Calculated properties

[r²SCAN] SnMg2O4 (space group Pbam, No. 55): max. phonon frequency = 734 cm^-1, frequency of the highest longitudinal optical (LO) mode at the Γ point = 734 cm^-1, centroid of the phonon DOS = 381 cm^-1, Debye temperature Θ_D based on the mean phonon frequency ⟨ω⟩ = 731 K, max. phononic bandgap width = 0 cm^-1, phonon zero-point energy E_ZP = 70.9 meV per atom
[r2SCAN+U] VNbF6 (space group P-1, No. 2): max. phonon frequency = 635 cm^-1, frequency of the highest longitudinal optical (LO) mode at the Γ point = 635 cm^-1, centroid of the phonon DOS = 274 cm^-1, Debye temperature Θ_D based on the mean phonon frequency ⟨ω⟩ = 525 K, max. phononic bandgap width = 19 cm^-1, phonon zero-point energy E_ZP = 50.9 meV per atom